DFT results

* NiLuGe$_{3}$ in Cmmm: r2SCAN unscreened Drude plasma energy 4.32 eV, smallest principal value of unscreened ħω_p 2.57 eV, lowest plasmon energy 16.84 eV, solar absorptance of an opaque sample 44 %, fraction of daylight transmitted by a 10-nm-thick film 21 %, hyperbolic bandwidth 0.00 eV
* α-Al$_{2}$O$_{3}$ in R$\bar{3}$c, $\mathrm{Hf_{Al}}$-$\mathrm{Ge_{Al}}$ associate: HSE06 (remark: some electrons of Ge_Al–Hf_Al(-4) may be the host's own; Ge_Al–Hf_Al(-4) may not be converged; the host may rearrange around Ge_Al–Hf_Al(-4)) net spin moment at charge -4 0 μ_B
* Tl4PuS4 in C2/m: r2SCAN+rVV10 shifted to the HSE06 gap RI (long-wavelength limit) 2.96, high-frequency dielectric constant 8.77, refractive index at 589 nm 3.17, Δn (long-wavelength limit) 0.110, 589 nm birefringence 0.187, energy at which direct absorption first reaches 1 per micrometre 1.44 eV
* V$_{3}$TaSe$_{8}$ in R$\bar{3}$m: r2SCAN + spin-orbit coupling V orbital magnetic moment (spin quantization axis along c) -0.025 μ_B
* monoclinic Zn$_{3}$Mo$_{2}$O$_{9}$(10$\bar{2}$)/monoclinic BiVO$_{4}$(010): r2SCAN+rVV10 interfacial work of separation 0.637 J m⁻², shortest film–substrate distance 1.98 Å, interface dipole 0.413 eV
* InSr$_{2}$SbO$_{6}$ in P2$_{1}$/c, T = 600 K: r2SCAN median mean free path of heat carriers 11 nm, median group speed of heat-conducting phonon modes 3.1 km/s, median heat-carrier lifetime 3.3 ps
* Fe$_{4}$U$_{3}$Ge$_{4}$ in Immm: r2SCAN ρλ figure of merit along the worst transport axis 28.4 ×10⁻¹⁶ Ω m², spin polarisation of the current 35 %
* UCdPbO$_{6}$ in Pmma: HSE06 theoretical bandgap 1.2 eV
* CuAg$_{2}$Br$_{3}$ in P3m1: HSE06 theoretical bandgap 2.0 eV
* V$_{3}$La$_{5}$O$_{7}$Se$_{6}$ in Pmmn, (0 0 1) slab, top layer Se, then 2 La: r2SCAN E$_{vac}$ − E$_{F}$ 4.0 eV
* ZrTaN$_{2}$ in Pmc2$_{1}$: r2SCAN density 9.024 g/cm3, avg. NN distance r$_{NN}$ 2.083 Å, unit-cell edge length a 3.342 Å, b 5.724 Å, lattice constant c 5.774 Å, average Zr-site bond length (4 nearest neighbors) 2.161 Å
* C$_{12}$H$_{20}$N$_{10}$O$_{6}$Zn in P$\bar{1}$: r2SCAN+rVV10 n-type DOS effective mass 13 m₀, effective density of states at the conduction band edge at 300 K 1.2e+21 cm^-3, energy distance from the lowest conduction band to the next 0.09 eV, m$_{h}$* 17 m₀, hole density-of-states effective mass 12 m₀, VB effective density of states at 300 K 1.1e+21 cm^-3